β-silicon nitride, defect pair of a C substitutional on Si and a missing N atom (CSi–VN) by hybrid DFT (HSE06) (remark: C_Si–v_N(-3) can rearrange into a lower defect; C_Si–v_N can rearrange into a lower defect) -> E(-2/-3) - E_VBM 4.76 eV, E_CBM - E(-2/-3) 1.01 eV
ZrSe2 (zirconium diselenide) [R-3m, no. 166], electrons in the conduction band by r2SCAN + SOC (remark: The undoped crystal's own electrons and holes change the coefficient by 10 μV/K or more up to 10¹⁹ per cm³ at 600 K and up to 10¹⁹ at 900 K, and the second set's often at heavier doping and lower temperature too. Those values hang on the gap, and on giving electrons and holes the same relaxation time. r2SCAN usually makes a gap too narrow. HSE06 gives these bands a gap of 0.71 eV) -> Seebeck coefficient α for a doping density of 1e+18/cm³ at room temperature -530 uV/K, Seebeck coefficient α for a doping density of 1e+19/cm³ at room temperature -333 uV/K, Seebeck coefficient α for a doping density of 1e+20/cm³ at room temperature -153 uV/K, Seebeck coefficient α for a doping density of 1e+21/cm³ at room temperature -45 uV/K
rubidium protactinium oxide (Rb5PaO5) [C2/c, no. 15] by r2SCAN shifted to the HSE06 gap -> refractive index in the long-wavelength limit 1.72, high-frequency dielectric constant 2.97, n(589 nm) 1.76, Δn (long-wavelength limit) 0.045, birefringence Δn at 589 nm 0.050, Abbe number Vd 29
CoGe2 (cobalt digermanide) [Cmce, no. 64] by r2SCAN with the coupling to phonons -> linear specific heat coefficient γel (r2SCAN, incl. any SOC correction) 2.93 mJ/(mol K²)
Mg-La-Pd compound MgLaPd [C2/m, no. 12], at 2 GPa by DFT (r2SCAN) -> atomic volume 24 Å^3/atom
Mo2As3 [C2/m], +2% uniaxial strain along [001] by DFT (r2SCAN) -> maximum distance from As to its first-shell neighbors 2.614 Å, mean lateral strain ε_lat -0.479 %
ordered Mg0.2Zn0.8Se [P3m1, no. 156] by DFT (r2SCAN) -> αe 0.450, electron polaron binding energy 15 meV, effective mass of the electron polaron 0.15 m_0
rubidium lanthanum telluride (RbLa2Te3) [P-3m1, no. 164] by DFT (r2SCAN) -> bulk modulus K 33 GPa
KPrSiSe4 [P21, no. 4], at 300 K by r2SCAN+rVV10 -> frequency at 50% cumulative lattice thermal conductivity 27 cm^-1, frequency at 90% cumulative lattice thermal conductivity 127 cm^-1
AlGeSe [R-3m, no. 166] by r2SCAN+D3(BJ) -> formation energy from the elements -0.6 eV atom⁻¹
In2UBr4Cl2 [C2/m] by r2SCAN+U -> effective hole mass 3° away from the [10−1] direction 3.0 m_0, hole effective mass mh* at 28° from the (001) normal 5.2 m_0, b-axis hole mass mh,b 6.5 m_0
CdZn3Se3Te [Pmm2], +2.4% uniaxial strain along [010], other dimensions held by DFT (r2SCAN) -> E(ε) − E(0) 4.278 meV per atom, uniaxial stress (tension positive) 2.183 GPa
europium hafnium antimonide (Eu3Hf3Sb4) [P-31m, no. 162] by DFT (r2SCAN) -> atomic volume 30 Å^3/atom
chalcopyrite MgSnAs2, (110) surface by DFT (r2SCAN) (remark: on (110), C next to Sn, H to As) -> r2SCAN CH4* dissociation barrier 1.65 eV, activation barrier Ea for dissociative adsorption of CH4(g) calculated with the r2SCAN functional 1.506 eV, adsorption energy ΔE_ads of CH4 dissociated into neighboring fragments, calculated with r2SCAN -0.18 eV, ETS(CH4 dissociation, r²SCAN) 1.51 eV
titanium molybdenum boride (Ti3Mo3B4) [Amm2, no. 38] by DFT (r2SCAN) -> electronic DOS at the Fermi energy 0.35 per eV per atom
ordered Ba1.5Sr0.5Ge [P21/m, no. 11], (100) surface by DFT (r2SCAN) -> surface ionisation energy 1.6 eV